Q: What does r²SCAN+rVV10 give for tetragonal KInSe<sub>2</sub> in I-42d?
A: The volume of the unit cell (16 atoms) is 504.3 Å³.

Q: What does MACE-MPA-0 (machine-learned potential) give for monoclinic InGa<sub>2</sub>ScO<sub>6</sub> in Cm?
A: The volume of the unit cell (20 atoms) is 248.4 Å³.

Task: estimate the r²SCAN result for half-Heusler ZrIrAs.
Answer: volume of the unit cell 229.6 Å³ and number of formula units Z 4

Q: What does r²SCAN give for triclinic MnScAlS<sub>2</sub>Se<sub>2</sub> in P1?
A: The volume of the unit cell (Z = 1) is 180.5 Å³ and the volume per atom is 25.79 Å³.

Task: estimate the r²SCAN result for monoclinic KLiGdF<sub>5</sub> in P2<sub>1</sub>/c.
Answer: volume of the unit cell 447.0 Å³ and number of formula units Z 4

Task: estimate the r²SCAN+rVV10 result for orthorhombic Cd<sub>2</sub>AsI in Pna2<sub>1</sub>.
Answer: volume of the unit cell (16 atoms) 531.2 Å³

Q: What does PBEsol give for LaMg2Ag4 in I4/mmm?
A: The volume of the unit cell (Z = 2) is 282.3 Å³ and the volume per atom is 20.17 Å³.

Q: What does LDA give for Sn2O3 in R-3 (remark: doubtful: it relaxed to a cell whose proportions differ from the given one's by over 8%)?
A: The volume of the unit cell (hexagonal axes, 30 atoms) is 482.8 Å³.

Q: What does r²SCAN give for rhombohedral NbTiCN in R3m?
A: The volume of the unit cell (hexagonal axes, Z = 3) is 125.1 Å³.

Task: estimate the r²SCAN+rVV10 result for CeBiNSe2 in P4/nmm.
Answer: volume of the unit cell (Z = 2) 238.8 Å³

Q: What does r²SCAN give for La2Pt4Ga3Si in P-4m2?
A: The volume of the unit cell is 192.2 Å³, the number of formula units Z is 1 and the volume per atom is 19.22 Å³.

Q: What does r²SCAN give for tetragonal NbNi<sub>8</sub> in I4/mmm (remark: doubtful)?
A: The volume of the unit cell (Z = 2) is 201.0 Å³.

Task: estimate the MS-PBEl result for LaZr2Zn in P4/mmm.
Answer: volume of the unit cell (4 atoms) 91.93 Å³

Task: estimate the r²SCAN+D3(BJ)-ATM result for monoclinic K<sub>2</sub>CdSnS<sub>4</sub> in C2.
Answer: volume of the unit cell 446.3 Å³, number of formula units Z 2 and volume per atom 27.89 Å³

Task: estimate the PBE result for hexagonal IrAl in P6<sub>3</sub>/mmc.
Answer: volume of the unit cell (4 atoms) 63.89 Å³ and volume per atom 15.97 Å³

Q: What does r²SCAN give for tetragonal Mn<sub>2</sub>AsTe in I4/mmm?
A: The volume of the unit cell (16 atoms) is 432.6 Å³ and the volume per atom is 27.04 Å³.